DFT results

| Formula | Symmetry | Theory | Remark | Result |
|---|---|---|---|---|
| Ag$_{2}$NaCl$_{3}$ | I4/mmm, tetragonal | r2SCAN meta-GGA | - | net magnetic moment 0.00 μB per formula unit |
| Ti$_{2}$Na$_{2}$TeO$_{8}$ | C2/m, monoclinic | r2SCAN+rVV10 | - | total magnetic moment 0.00 μB/formula unit |
| Ga$_{3}$RuTi$_{6}$ | P2$_{1}$/m, monoclinic | r2SCAN meta-GGA | - | magnetic moment 0.00 μB per formula unit |
| TiBrCl | Pmn2$_{1}$, orthorhombic | r2SCAN+U+rVV10 | - | magnetic moment 0.00 μB/formula unit |
| Pb$_{4}$TlK$_{3}$O$_{6}$ | R3, rhombohedral | r2SCAN meta-GGA | - | magnetic moment 0.00 μB per formula unit |
| Au$_{2}$Ni$_{3}$La | P6/mmm, hexagonal | r2SCAN meta-GGA | - | magnetic moment 0.23 μB/formula unit |
| Nb$_{2}$Zr$_{2}$CaSrBa$_{2}$O$_{12}$ | R$\bar{3}$, rhombohedral | r2SCAN meta-GGA | - | net moment 0.00 μB/formula unit |
| L12 Fe3Ga | Pm-3m | HISS | - | net magnetic moment 8.47 μB per formula unit |
| FeS | P$\bar{6}$m2, hexagonal | r2SCAN meta-GGA | not the ground state | magnetic moment 3.85 μB/formula unit |
| Na$_{2}$CsI$_{3}$ | Immm, orthorhombic | r2SCAN+rVV10 | - | net moment 0.00 μB/formula unit |
| scheelite-type CaSeO$_{4}$ | - | DFT (PBE) | - | magnetic moment per formula unit 0.00 μB |
| RuMnNiO$_{4}$ | Imma, orthorhombic | r2SCAN+U | - | total spin moment 5.00 μB per formula unit |
| La$_{4}$Ca$_{7}$Ge$_{6}$ | C2/m, monoclinic | r2SCAN meta-GGA | the magnetic order is undecided | magnetic moment 0.00 μB/formula unit |
| CsAsTe | P$\bar{4}$2$_{1}$c, tetragonal | r2SCAN+rVV10 | - | total spin moment per formula unit 0.00 μB |
| MgIr2Be2 | P4/mbm | r2SCAN meta-GGA | - | magnetic moment 0.00 μB per formula unit |
| Ba3Zn2NiO6 | C2 | HISS | another spin order may be lower | M$_{tot}$ per f.u. 2.00 μ_B |